Computed values

yttrium niobium aluminum carbide (Y4Nb2Al3C3) [C2/c] was studied in r2SCAN, where its mean atoms-in-molecules (AIM) charge on Y equals 1.64 e, its mean atoms-in-molecules (AIM) charge on Nb equals 1.22 e, its mean atoms-in-molecules (AIM) charge on Al equals -0.97 e and its mean atoms-in-molecules (AIM) charge on C equals -2.02 e.

C5H5I3GaN [P2_1/c] (on the lattice of C5H5Br3GaN) was studied in DD-RSH-CAM, where its computed minimum direct band gap equals 4.699 eV.

europium gadolinium copper sulfide (EuGdCuS3) [Cmcm] was studied in r2SCAN, where its number of electrons in occupied 3d states per Cu atom equals 9.7, its occupied Cu 3d band center relative to the valence band maximum equals -3.18 eV, its number of electrons in occupied 3p states per S atom equals 4.7 and its occupied S 3p band center relative to the valence band maximum equals -4.15 eV.

the La-Nb-Ga compound LaNb2Ga4 [I4/mmm] was studied in r2SCAN, where its N(E_F) equals 0.58 per eV per atom.

Within HSE06, AlB2-type MgB2 [P6/mmm] is found to have a DOS within ~0.2 eV of E_F of 0.178 states/eV per atom and a Fermi-surface average of v_F of 10.40 10⁵ m/s.

iron aluminum oxide (Fe3AlO6) [R3] was studied in r2SCAN, where its ρ_calc equals 5.01 g/cm^3, its energy above the lowest-energy combination of other phases equals 37 meV atom⁻¹ and its E_coh equals 5.52 eV atom⁻¹.

Within r2SCAN+rVV10, CoAl(100)/TiSi(210) is found to have a W_sep of 5.20 J/m2, a shortest nearest-neighbor distance across the interface of 2.06 angstrom and a contact potential V_c of 0.0137 eV.

ε-Co3N (+1.6% biaxial strain in the (10-10) plane) was studied in PBEsol+DMFT, where its maximum long-time d-shell magnetic moment in the paramagnetic phase equals 0.543 μ_B, its largest equal-time local magnetic moment of any d shell equals 1.564 μ_B and its quasi-particle mass in units of the bare band mass equals 2.080.

cesium tungsten bromide (Cs2WBr6) [Fm-3m] was studied in r2SCAN+U+rVV10, where its zz component of the Br electric-field-gradient tensor in its principal axis system equals 26.8 ×10²¹ V/m², its EFG asymmetry parameter η at the Br site equals 0.26, its magnitude of the Br quadrupole coupling constant equals 200 MHz and its highest nuclear quadrupole resonance frequency of bromine equals 101 MHz.

magnesium iridium silicide (Mg2IrSi) [P6_3/mmc] was studied in r2SCAN, where its intraband plasma frequency equals 5.19 eV, its r.m.s. Fermi speed equals 10.1 ×10⁵ m/s, its ρ·λ equals 19.0 ×10⁻¹⁶ Ω m², its minimum unscreened plasma frequency equals 0.97 eV, its ω_p,max equals 6.32 eV and its electrical resistivity times electron mean free path (ρ·λ) for transport along the best axis equals 12.9 ×10⁻¹⁶ Ω m².

Within PBEsol, Zr4CN3 [R-3m] is found to have a rigidity modulus of 168 GPa and an E of 415 GPa.

Within r2SCAN, a neutral Ta vacancy defect (Vac_{Ta}) in tantalum boride (Ta3B4) [Immm] (site 2a at 0 0 0, Ta-rich) is found to have a ΔE_f without atomic relaxation of 2.57 eV and a ΔM_net of 0.0 μ_B.

alpha-Ti [P63/mmc] (-1.2% biaxial strain in the (10-10) plane) was studied in HSE06 (remark: without LO-TO splitting), where its highest optical phonon frequency at Γ equals 183 cm-1.

copper molybdenum oxide (Cu2MoO5) [C2/m] (temperature: 300) was studied in Boltzmann equation in the hybrid HSE06, where its mean relative phonon linewidth at 300 K (BTE, HSE06) equals 6.30 % and its relative weight of the Wigner coherence term in κ_lat at 300 K (BTE with the HSE06 hybrid functional) equals 29.00 %.

Within HSE06+SOC, valence-band holes in barium strontium oxide (Ba5SrO6) [C2/m] is found to have a Seebeck coefficient at 900 K and a carrier concentration of 1e+18 cm⁻³ of 826 uV/K, a Seebeck coefficient at 900 K and a carrier concentration of 1e+19 cm⁻³ of 627 uV/K, a Seebeck coefficient at 900 K and a carrier concentration of 1e+20 cm⁻³ of 430 uV/K and a Seebeck coefficient at 900 K and a carrier concentration of 1e+21 cm⁻³ of 235 uV/K.

In2UI4Cl2 [C2/m] was studied in HSE06, where its computed single-layer band gap equals 2.72 eV.

Within PBEsol, AgZnGe [F-43m] is found to have an average volume per atom of 18 Å3/atom.

praseodymium titanium antimonide (Pr3TiSb5) [P6_3/mcm] was studied in r2SCAN, where its resistivity temperature coefficient α at 300 K equals 0.35 % per K, its 77 K resistivity equals 11 micro-ohm cm, its ρ_wire (8 nm, 300 K, best of three axes) equals 37 micro-ohm cm, its current-weighted electron mean free path at 300 K equals 6.1 nm, its Drude scattering time τ at 300 K equals 8.5 fs and its κ_e (Wiedemann–Franz, 300 K) equals 14 W/mK.

Within r2SCAN+U, Sr2Ni(BO3)2 [C2/m] is found to have a rigidity modulus of 52.8 GPa, an E of 137 GPa, a lateral contraction ratio ν of 0.30, a ρ_calc of 4.71 g/cm^3, a K of 108 GPa and an elastic anisotropy index Aᵁ of 2.0.

Within r2SCAN+rVV10, potassium mercury fluoride (KHg2F6) [C2/m] is found to have a density of states at the Fermi level with spin-orbit coupling of 0.30 per eV per atom.

A (1-10)-oriented surface of Ca-Al compound Ca8Al3 [P-1] (Ca termination above Ca and Ca and, on the other side, Ca termination above Ca2Al2) was studied in r2SCAN, where its average surface energy equals 0.68 J/m2 and its mean surface stress (f_xx + f_yy)/2 (tension positive) equals 0.5 N/m.

Within r2SCAN+rVV10, TiSTe [P-3m1] (-4.5% biaxial strain in the (0001) plane, other dimensions held) is found to have an average nearest-neighbor distance ⟨d_NN⟩ of 2.565 angstrom, a d_min(S–first shell) of 2.418 angstrom and a longest S–X distance (X = first-shell neighbor) of 2.418 angstrom.

Within HSE06, lithium beryllium bromide (LiBeBr3) [P2_1/m] is found to have a computed direct gap E_g^dir of 5.93 eV and a bandgap calculated with spin–orbit coupling (SOC) of 5.79 eV.

Within r2SCAN, silver nickel sulfide (AgNiS2) [R-3m] is found to have a volume-normalized absorption cross section of a small nanosphere in water (400–700 nm) of 16 μm²/μm³ and a volume-normalized absorption cross section of a small nanosphere in water (700–1350 nm) of 8.5 μm²/μm³.

Within PBEsol, Ir substituting for Rh in Li3RhH4 [Cmcm] (1 in 8) is found to have a computed widest band gap in the vicinity of the Fermi level of 0.323 eV and a computed gap between the highest occupied and lowest unoccupied levels of 0.323 eV.

Within r2SCAN+rVV10, thallium magnesium uranium sulfide (Tl2Mg2US6) [C2/m] is found to have a mean atoms-in-molecules (AIM) charge on Tl of 0.65 e, a mean atoms-in-molecules (AIM) charge on Mg of 1.70 e, a mean atoms-in-molecules (AIM) charge on U of 2.18 e and a mean atoms-in-molecules (AIM) charge on S of -1.15 e.

Within r2SCAN+rVV10, ruthenium selenide (RuSe2) [Pa-3] is found to have an E_form of -0.6 eV atom⁻¹. Measurements on it find a formation enthalpy of -170.55 kJ/mol.

Within r2SCAN, SiO2 [C222] (remark: signs depend on the cell's orientation) is found to have an electronic term of the EO tensor element r41 of 0.04 pm/V, an electronic term of the EO tensor element r63 of 0.04 pm/V and an electronic term of the EO tensor element r52 of 0.04 pm/V.

francium bismuth chloride (FrBiCl14) [P1] was studied in r2SCAN+rVV10 shifted to the HSE06 gap, where its refractive index n (λ → ∞) equals 1.88, its high-frequency dielectric constant ε_∞ equals 3.52, its optical constant n at 589 nm equals 1.97, its optical birefringence (λ → ∞) equals 0.360, its optical birefringence at 589 nm equals 0.432 and its Abbe's number equals 12.

Within r2SCAN shifted to the HSE06 gap, Tm5As2O10Cl [C2/m] is found to have a refractive index (589 nm, 3° from c) of 1.99, a refractive index along the b axis at 589 nm of 2.07 and a refractive index at 589 nm nearly normal to the bc plane of 2.08.

thallium terbium selenide (TlTbSe2) [R-3m] (at 300 K) was studied in r2SCAN+rVV10, where its single-grain lattice thermal conductivity κ_l (a axis, 100 nm grain) equals 1.4 W/mK, its b-axis lattice thermal conductivity of a single 100 nm grain equals 1.4 W/mK and its lattice thermal conductivity along the c axis within a single 100 nm grain equals 0.83 W/mK.

Within r2SCAN, ScZrFe [C2/m] is found to have a worst-axis ρ_0λ of 42.5 ×10⁻¹⁶ Ω m².